| formula | space group | system | theory | remark | result |
|---|---|---|---|---|---|
| Ca2BiMnO6 | Cmc21 | calculated at 300 K | r2SCAN+U | - | κL ∥ a (within one 100 nm grain) 1.4 W/(m K); κL along b in a single 100 nm grain 0.88 W/(m K); c-axis lattice thermal conductivity of a single 100 nm grain 2.2 W/(m K) |
| TiTe5 | Cmcm | - | r2SCAN+rVV10 | - | enthalpy of formation -0.41 eV per atom |
| YSeF | P21/m | - | hybrid DFT (HSE06) | - | calculated band gap Eg 3.05 eV |
| CaRuZn | Imma | - | r2SCAN+SOC | - | average volume per atom 18.0 Å3/atom |
| HfVSi2O7 | C2 | - | r2SCAN+U and HSE06 | - | single-crystal elastic constant C44 105 GPa; single-crystal elastic constant C55 99.6 GPa; single-crystal elastic constant C66 70.9 GPa; single-crystal elastic constant C15 -13.5 GPa; single-crystal elastic constant C25 37.7 GPa; single-crystal elastic constant C35 17.3 GPa |
| CsMgInCl6 | P312 | - | r2SCAN+rVV10 | - | splitting of the top two valence bands 0.00 eV |
| Sb2Te3(0001) [R-3m]/Rb2TeCl6(111) [Fm-3m] heterostructure | - | - | r2SCAN+rVV10 with HSE06 band edges | - | valence band discontinuity ΔEv (positive if higher in Sb2Te3) 1.94 eV; conduction band discontinuity ΔEc (positive if higher in Sb2Te3) -0.925 eV |
| Sr2Cu2S3 | C2/m | - | r2SCAN+SOC | The undoped crystal's own electrons and holes change the coefficient by 10 μV/K or more up to 10¹⁸ per cm³ at 900 K, and the second set's often at heavier doping and lower temperature too. Those values hang on the gap, and on giving electrons and holes the same relaxation time. r2SCAN usually makes a gap too narrow. HSE06 gives these bands a gap of 1.84 eV | thermopower S (undoped, T = 600 K) -454 μV K⁻¹; thermopower S (undoped, T = 900 K) -323 μV K⁻¹ |
| LiMgInMo3O12 | P-1 | - | DFT (r2SCAN) | - | average volume per atom 14.8 Å3/atom |
| SrIrCu | Imma | - | DFT (r2SCAN) | - | calculated band gap Eg 0.00 eV |
| Mg16GaAl12 | R3m | - | DFT (r2SCAN) | - | gallium electric field gradient (Vzz) -3.04 ×10²¹ V/m²; electric field gradient asymmetry η at the gallium nucleus 0.00; unsigned quadrupole coupling constant (QCC) of Ga 12.6 MHz; max. NQR freq. (Ga) 6.28 MHz |
| AlV3O9 | C2/c | - | DFT (r2SCAN) | - | B/G ratio 1.41; compressional wave velocity 5.82 km/s; transverse speed of sound 3.51 km/s; vm 3.88 km/s; Debye temperature 474 K; κ_min 1.2 W/(m K) |
| YScO2Te | P21/m | - | DFT (r2SCAN) | - | tellurium electric field gradient (Vzz) -4.95 ×10²¹ V/m²; electric field gradient asymmetry η at the tellurium nucleus 0.47 |
| Mg2SnSiP4 | I-4 | tin-site aluminum | r2SCAN with HSE06 band edges | further charges may be stable | unpaired electron number in the q = 0 state 1; unpaired electron number in the q = -1 state 0.00 |
| KNaLi2S2 | P4mm | potassium-site barium, 1 in every 4 substituted | r2SCAN+D3(BJ) | - | calculated width of the largest electronic gap close to EF 3.127 eV; calculated energy gap between occupied and unoccupied states 0.000 eV |
| Ni3Ti on ZrO2 | - | - | DFT (r2SCAN) | a learned potential made the glass; this method failed a lab check: effective work function on HfO₂ | effective work function of the metal on the dielectric 4.134 eV |
| Rb2CdF2I2 | I4/mmm | - | B3LYP+SOC | doubtful: it relaxed to a cell whose proportions differ from the given one's by over 8% | calculated band gap Eg 3.74 eV |
| Ba2ZnN2 | I4/mmm | - | DFT (r2SCAN) | - | electron effective mass 0.71 m0 |
| C26H18N6O12 | P-1 | - | r2SCAN+rVV10 | - | enthalpy of formation -0.18 eV per atom |
| C9H5ClN2OS | P-1 | - | r2SCAN+rVV10 shifted to the HSE06 gap | - | real part of the refractive index at 589 nm with the electric field 39° off the a axis 1.63; refractive index for 589 nm light polarised at an angle of 32° to the b-axis 1.91; real part of the refractive index at 589 nm with the electric field 53° off the a axis 2.13 |
| ordered Sr0.75Ca0.25S | Cmmm | - | hybrid DFT (HSE06) | - | calculated band gap Eg 3.43 eV |
| La3Cu2Zn | P4/mmm | - | DFT (r2SCAN) | - | single-crystal elastic constant C11 79.7 GPa; single-crystal elastic constant C12 41.0 GPa; single-crystal elastic constant C13 42.1 GPa; single-crystal elastic constant C33 77.1 GPa; single-crystal elastic constant C44 24.4 GPa; single-crystal elastic constant C66 27.9 GPa |
| ordered CdTe0.8Se0.2 | P3m1 | interstitial oxygen atom | r2SCAN+rVV10 | - | volume occupied by a single inserted O atom 12.2 Å3; net cell magnetic moment change ΔM for one added O atom 0.00 μB |
| VMn3Ni12 | P4/mmm | - | DFT (r2SCAN) | - | vanadium electric field gradient (Vzz) 0.28 ×10²¹ V/m²; electric field gradient asymmetry η at the vanadium nucleus 0.00; unsigned quadrupole coupling constant (QCC) of V 0.351 MHz; max. NQR freq. (V) 0.075 MHz |